r²SCAN+rVV10 predicts that cubic Cs₂CaSnCl₆ [Fm3̄m, cubic] has an E above hull of 30 meV/atom, a cohesive energy of 3.69 eV/atom, a mass density of 3.25 g/cm³ and a formation energy E_f calculated with spin–orbit coupling (SOC) of -2.174 eV/atom.
r²SCAN+U gives tetragonal Cd₆FeO₈ [I4/mmm, tetragonal] an effective hole mass parallel to the ab plane of 0.78 m_0 and a hole mass parallel to the c-axis of 2.2 m_0.